Na3Sc2(BO3)3 in R-3c, #167
functional: DFT (r2SCAN)
remark: has imaginary modes; without LO-TO splitting
highest zone-center phonon frequency: 1396 cm-1

Al5Ag in Pmma, #51
functional: PET-OMat-S (machine-learned potential)
lowest optical phonon at the zone centre (negative if imaginary): 65.48 cm⁻¹

Ta4CoSi in I422
functional: DFT (r2SCAN)
states at the Fermi level: 0.77 per eV per atom

CsKTcF6 in P-31c, #163
functional: DFT (r2SCAN)
field gradient Vzz (Cs): -0.117 ×10²¹ V/m²
field gradient's asymmetry (Cs): 0.00
quadrupole coupling size (Cs): 0.0097 MHz
highest NQR line (Cs): 0.0021 MHz
field gradient Vzz (K): 2.26 ×10²¹ V/m²
field gradient's asymmetry (K): 0.00

Mg4IrPdSi2 in P-6m2, #187
functional: DFT (r2SCAN)
plasma frequency: 4.88 eV
rms Fermi velocity: 9.64 ×10⁵ m/s
resistivity times mean free path: 20.5 ×10⁻¹⁶ Ω m²
lowest plasma frequency: 0.69 eV
highest plasma frequency: 5.96 eV
resistivity times mean free path along best axis: 13.8 ×10⁻¹⁶ Ω m²

Ni3PdCu in C2/m, #12
functional: DFT (r2SCAN)
nearest neighbours (Cu–Cu): 2.43 Å
nearest neighbours (Ni–Ni): 2.43 Å
nearest neighbours (Ni–Pd): 2.52 Å

Li3IrH6 in Pnma, #62, hole-type charge carriers
functional: HSE06+SOC
Seebeck coefficient at 900 K (doping 1e+18 per cm³): 819 μV/K
Seebeck coefficient at 900 K (doping 1e+19 per cm³): 620 μV/K
Seebeck coefficient at 900 K (doping 1e+20 per cm³): 423 μV/K
Seebeck coefficient at 900 K (doping 1e+21 per cm³): 230 μV/K

Hf3IrPd2Al3 in P-62m, #189
functional: DFT (r2SCAN)
interband ε2 (0.5 eV): 36
interband ε2 (0.75 eV): 43
interband ε2 (1 eV): 27
interband ε2 (1.25 eV): 19
interband ε2 (1.5 eV): 21
interband ε2 (2 eV): 26

Y3Zn4Al2 in C2/m, #12
functional: DFT (r2SCAN)
wavelength (dip in reflectance): 460 nm
reflectance (dip in reflectance): 35 %

Cd4HgSSe4 in Imm2, (100) surface, 6.4 Å film
functional: hybrid DFT (HSE06)
calculated smallest direct gap: 1.995 eV

MnSb2O6 in P321, #150, neutral Vac_O defect, oxygen chemical potential at its upper limit
functional: r2SCAN+U
formation energy: 3.69 eV

trigonal Cu2GaO4Sc in P-3m1, erbium substituting for copper, at the chemical potential limit most favorable to the defect
functional: r2SCAN with HSE06 band edges
remark: further charges may be stable
formation energy with Fermi level at valence band top (charge +2): 1.68 eV
formation energy with Fermi level at valence band top (charge +1): 3.97 eV
formation energy with Fermi level at valence band top (charge 0): 6.44 eV

Mn6Sn2CN in P4/mmm, #123
functional: DFT (r2SCAN)
volume: 13.9 Å³/atom

SrBi2ZrO6 in R3, #146
functional: DFT (r2SCAN)
lattice constant a: 6.029 Å
lattice constant c: 15.09 Å
density: 7.266 g/cm³
mean distance to the nearest neighbour: 2.190 Å
mean distance from Bi to its 6 nearest neighbours: 2.405 Å

PbBiCu4FeS6 in Pmc2_1, #26
functional: DFT (r2SCAN)
distance to the next valence band of its spin: 0.01 eV

MgCdPdO4 in Imma, #74
functional: r2SCAN shifted to the HSE06 gap
refractive index at 589 nm (along a): 2.37
refractive index at 589 nm (along b): 2.63
refractive index at 589 nm (along c): 2.51

VIr2Zn in P4/mmm, #123, +2% biaxial strain in (001), no Poisson relaxation
functional: PET-OMat-S (machine-learned potential)
lowest optical phonon at the zone centre (negative if imaginary): 70.87 cm⁻¹

alpha-Ta2C in P-3m1, #164
functional: DFT (r2SCAN)
resistivity times mean free path along worst axis: 24.1 ×10⁻¹⁶ Ω m²

CaF2 in Fm-3m, #225, Vac_F defect
functional: DFT (r2SCAN)
transition level above valence band (+1/0): 6.46 eV
transition level above valence band (0/-1): 7.50 eV

LaPtAs in I41md
functional: DFT (r2SCAN)
lattice constant a: 4.242 Å
lattice constant c: 15.16 Å
density: 9.953 g/cm³
mean distance to the nearest neighbour: 2.734 Å
shortest distance from La to its first shell of neighbours: 3.252 Å
longest distance from La to its first shell of neighbours: 3.305 Å

orthorhombic GeSe
functional: r2SCAN+rVV10
bulk over shear modulus: 1.43
longitudinal sound speed: 3.25 km/s
transverse sound speed: 1.95 km/s
mean sound speed: 2.16 km/s
Debye temperature: 224 K
minimum lattice thermal conductivity: 0.48 W/(m K)

V4N in Cmmm, #65
functional: DFT (PBEsol)
remark: doubtful: it relaxed to a cell whose proportions differ from the given one's by over 8%
lowest optical phonon at the zone centre (negative if imaginary): 134.7 cm⁻¹
electron-phonon coupling constant λ: 0.260
electrons' mean free path at 300 K: 8.438 nm

Cs2PbCl6(110) (Fm-3m) deposited on ZnTe(110) (F-43m)
functional: r2SCAN+rVV10
work of separation: 0.50 J/m²
shortest distance across: 2.23 Å
interface dipole: 0.57 eV

FeIn2AlO6 in R3, at 600 K
functional: r2SCAN+U
median free path (heat carriers): 37 nm
median speed (heat carriers): 3.7 km/s
median lifetime (heat carriers): 9.6 ps